Computed values

* orthorhombic Zn$_2$BaO$_3$ (space group Cmc2$_1$): HSEsol calculated band-gap energy 3.55 eV
* orthorhombic Li$_2$SiTeSe$_2$ (space group Cmc2$_1$): HSE06+D3 calculated band-gap energy 2.83 eV
* Sc2Co3Fe (space group P63/mmc): r2SCAN calculated band-gap energy 0.00 eV
* orthorhombic ordered Sn$_{0.5}$Ge$_{0.5}$InP$_2$ (space group Fmm2): r2SCAN calculated band-gap energy 0.00 eV
* triclinic NbZnLaBaO$_6$ (space group P1), -3% axial strain in the [001] direction: HSE06 calculated band-gap energy 4.86 eV
* monoclinic Ge$_2$Si (space group P2$_1$): HSE06 calculated band-gap energy 1.28 eV
* orthorhombic Ti$_2$ScN (space group Cmmm): PBEsol calculated band-gap energy 0.00 eV